Calculated properties

With r²SCAN, we obtain for orthorhombic LaSr$_{2}$Si$_{4}$ in Immm a convex hull distance ΔE$_{hull}$ of 21 meV/atom, a cohesive energy E$_{c}$ of 4.34 eV per atom, a density of states at the Fermi level of 0.48 per eV per atom, a Sommerfeld constant without mass enhancement of 7.84 mJ/(mol K²) and a volumetric mass density of 4.09 g/cm^3.

Calculations on orthorhombic Au$_{2}$IrCa$_{5}$ in Pbam with r²SCAN yield a convex hull distance ΔE$_{hull}$ of 38 meV/atom, a cohesive energy E$_{c}$ of 3.62 eV per atom, a density of states at the Fermi level of 0.38 per eV per atom, a Sommerfeld constant without mass enhancement of 7.20 mJ/(mol K²), a volumetric mass density of 6.09 g/cm^3 and an E$_{form}$ (SOC) of -0.567 eV per atom.

With r²SCAN, we obtain for hexagonal InCuHf$_{4}$N$_{2}$ in P$\bar{6}$m2 a convex hull distance ΔE$_{hull}$ of 89 meV/atom, a cohesive energy E$_{c}$ of 6.19 eV per atom, a density of states at the Fermi level of 0.40 per eV per atom, a Sommerfeld constant without mass enhancement of 7.52 mJ/(mol K²), a volumetric mass density of 12.07 g/cm^3 and an E$_{form}$ (SOC) of -1.030 eV per atom.

Calculations on trigonal ordered Ba$_{0.5}$Sr$_{0.5}$PdIn in P$\bar{3}$m1 with r²SCAN yield a convex hull distance ΔE$_{hull}$ of 82 meV/atom, a cohesive energy E$_{c}$ of 3.43 eV per atom, a density of states at the Fermi level of 0.60 per eV per atom, a Sommerfeld constant without mass enhancement of 4.23 mJ/(mol K²) and a volumetric mass density of 6.47 g/cm^3.

With r²SCAN, we obtain for tetragonal Ga$_{2}$Ni$_{2}$Sc in I4/mmm a convex hull distance ΔE$_{hull}$ of 84 meV/atom, a cohesive energy E$_{c}$ of 4.33 eV per atom, a density of states at the Fermi level of 0.62 per eV per atom, a Sommerfeld constant without mass enhancement of 7.30 mJ/(mol K²) and a volumetric mass density of 6.76 g/cm^3.

Calculations on tetragonal MgCa$_{4}$Ba in P4/mmm with r²SCAN yield a convex hull distance ΔE$_{hull}$ of 29 meV/atom, a cohesive energy E$_{c}$ of 2.02 eV per atom, a density of states at the Fermi level of 0.84 per eV per atom, a Sommerfeld constant without mass enhancement of 11.88 mJ/(mol K²) and a volumetric mass density of 2.08 g/cm^3.

Calculations on Y4SiBr6 in Pbam with r2SCAN+rVV10 yield a convex hull distance ΔE$_{hull}$ of 0.0 meV/atom, a cohesive energy E$_{c}$ of 4.64 eV per atom, a density of states at the Fermi level of 0.31 per eV per atom, a Sommerfeld constant without mass enhancement of 8.0 mJ/(mol K²) and a volumetric mass density of 3.93 g/cm^3.

Calculations on Ba2PdZn6Ga in R-3m with r²SCAN yield a convex hull distance ΔE$_{hull}$ of 62 meV/atom, a cohesive energy E$_{c}$ of 2.31 eV per atom, a density of states at the Fermi level of 0.45 per eV per atom, a Sommerfeld constant without mass enhancement of 10.7 mJ/(mol K²) and a volumetric mass density of 6.27 g/cm^3.

With r²SCAN, we obtain for CePu$_2$H$_8$ in Immm a convex hull distance ΔE$_{hull}$ of 2 meV/atom, a cohesive energy E$_{c}$ of 3.27 eV per atom, a density of states at the Fermi level of 0.26 per eV per atom, a Sommerfeld constant without mass enhancement of 6.8 mJ/(mol K²), a volumetric mass density of 9.02 g/cm^3 and an E$_{form}$ (SOC) of -0.596 eV per atom.

Calculations on tetragonal PdV$_{2}$Ti in P4$_{2}$/mmc with r²SCAN yield a convex hull distance ΔE$_{hull}$ of 65 meV/atom, a cohesive energy E$_{c}$ of 4.75 eV per atom, a density of states at the Fermi level of 0.90 per eV per atom, a Sommerfeld constant without mass enhancement of 8.52 mJ/(mol K²) and a volumetric mass density of 7.30 g/cm^3.

With r²SCAN, we obtain for FeCoRhPt in I-4m2 a convex hull distance ΔE$_{hull}$ of 32 meV/atom, a cohesive energy E$_{c}$ of 5.31 eV per atom, a density of states at the Fermi level of 0.58 per eV per atom, a Sommerfeld constant without mass enhancement of 5.44 mJ/(mol K²), a volumetric mass density of 12.84 g/cm^3 and an E$_{form}$ (SOC) of -0.175 eV per atom.

With r²SCAN, we obtain for monoclinic Ir$_{3}$Os$_{3}$Cr$_{2}$ in Pm a convex hull distance ΔE$_{hull}$ of 54 meV/atom, a cohesive energy E$_{c}$ of 6.69 eV per atom, a density of states at the Fermi level of 0.59 per eV per atom, a Sommerfeld constant without mass enhancement of 11.12 mJ/(mol K²), a volumetric mass density of 19.2 g/cm^3 and an E$_{form}$ (SOC) of -0.105 eV per atom.

Calculations on orthorhombic ordered Ba$_{0.5}$Ca$_{0.5}$RhIn$_{2}$ in Amm2 with r²SCAN yield a convex hull distance ΔE$_{hull}$ of 26 meV/atom, a cohesive energy E$_{c}$ of 3.66 eV per atom, a density of states at the Fermi level of 0.46 per eV per atom, a Sommerfeld constant without mass enhancement of 4.32 mJ/(mol K²) and a volumetric mass density of 7.26 g/cm^3.

With r²SCAN, we obtain for hexagonal Pd$_{6}$YSi$_{4}$ in P$\bar{6}$m2 a convex hull distance ΔE$_{hull}$ of 14 meV/atom, a cohesive energy E$_{c}$ of 5.11 eV per atom, a density of states at the Fermi level of 0.37 per eV per atom, a Sommerfeld constant without mass enhancement of 9.7 mJ/(mol K²) and a volumetric mass density of 8.29 g/cm^3.

With r²SCAN, we obtain for tetragonal ordered LaAu$_{2}$In$_{0.5}$Ga$_{1.5}$ in P$\bar{4}$m2 a convex hull distance ΔE$_{hull}$ of 6 meV/atom, a cohesive energy E$_{c}$ of 3.99 eV per atom, a density of states at the Fermi level of 0.55 per eV per atom, a Sommerfeld constant without mass enhancement of 6.50 mJ/(mol K²), a volumetric mass density of 10.66 g/cm^3 and an E$_{form}$ (SOC) of -0.762 eV per atom.

Calculations on monoclinic ZnRh in C2/m with r²SCAN yield a convex hull distance ΔE$_{hull}$ of 77 meV/atom, a cohesive energy E$_{c}$ of 3.81 eV per atom, a density of states at the Fermi level of 0.39 per eV per atom, a Sommerfeld constant without mass enhancement of 1.82 mJ/(mol K²) and a volumetric mass density of 10.31 g/cm^3.

Calculations on hexagonal Ta$_{4}$MnSe$_{8}$ in P6$_{3}$/mmc with r²SCAN yield a convex hull distance ΔE$_{hull}$ of 0.0 meV/atom, a cohesive energy E$_{c}$ of 5.22 eV per atom, a density of states at the Fermi level of 0.24 per eV per atom, a Sommerfeld constant without mass enhancement of 7.3 mJ/(mol K²), a volumetric mass density of 8.47 g/cm^3 and an E$_{form}$ (SOC) of -0.962 eV per atom.

With r2SCAN+rVV10, we obtain for tetragonal Nb$_{3}$Se$_{2}$ in I4/mmm a convex hull distance ΔE$_{hull}$ of 22 meV/atom, a cohesive energy E$_{c}$ of 5.87 eV per atom, a density of states at the Fermi level of 0.37 per eV per atom, a Sommerfeld constant without mass enhancement of 4.40 mJ/(mol K²) and a volumetric mass density of 7.42 g/cm^3.

Calculations on monoclinic Bi$_{2}$PtPdBa in P2$_{1}$/m with r2SCAN+rVV10 yield a convex hull distance ΔE$_{hull}$ of 0.0 meV/atom, a cohesive energy E$_{c}$ of 4.29 eV per atom, a density of states at the Fermi level of 0.51 per eV per atom, a Sommerfeld constant without mass enhancement of 6.00 mJ/(mol K²), a volumetric mass density of 10.94 g/cm^3 and an E$_{form}$ (SOC) of -0.651 eV per atom.

With r²SCAN, we obtain for rhombohedral Pt$_{2}$PdFe in R3m a convex hull distance ΔE$_{hull}$ of 70 meV/atom, a cohesive energy E$_{c}$ of 5.22 eV per atom, a density of states at the Fermi level of 0.78 per eV per atom, a Sommerfeld constant without mass enhancement of 7.36 mJ/(mol K²), a volumetric mass density of 15.71 g/cm^3 and an E$_{form}$ (SOC) of -0.181 eV per atom.

Calculations on A15 PtV$_{3}$ in Pm$\bar{3}$n with r²SCAN yield a convex hull distance ΔE$_{hull}$ of 0.0 meV/atom, a cohesive energy E$_{c}$ of 5.42 eV per atom, a density of states at the Fermi level of 1.03 per eV per atom, a Sommerfeld constant without mass enhancement of 9.72 mJ/(mol K²), a volumetric mass density of 10.49 g/cm^3 and an E$_{form}$ (SOC) of -0.503 eV per atom.

With r²SCAN, we obtain for tetragonal PdRh$_{3}$Y$_{2}$Ge$_{4}$ in P$\bar{4}$m2 a convex hull distance ΔE$_{hull}$ of 52 meV/atom, a cohesive energy E$_{c}$ of 5.29 eV per atom, a density of states at the Fermi level of 0.47 per eV per atom, a Sommerfeld constant without mass enhancement of 11.2 mJ/(mol K²) and a volumetric mass density of 8.30 g/cm^3.

Calculations on tetragonal AuPdHf in I4mm with r²SCAN yield a convex hull distance ΔE$_{hull}$ of 0.0 meV/atom, a cohesive energy E$_{c}$ of 5.44 eV per atom, a density of states at the Fermi level of 0.33 per eV per atom, a Sommerfeld constant without mass enhancement of 2.37 mJ/(mol K²), a volumetric mass density of 15.21 g/cm^3 and an E$_{form}$ (SOC) of -0.827 eV per atom.

Calculations on monoclinic AlCu$_{2}$La$_{2}$ in C2/c with r²SCAN yield a convex hull distance ΔE$_{hull}$ of 17 meV/atom, a cohesive energy E$_{c}$ of 4.13 eV per atom, a density of states at the Fermi level of 0.67 per eV per atom, a Sommerfeld constant without mass enhancement of 7.90 mJ/(mol K²) and a volumetric mass density of 6.36 g/cm^3.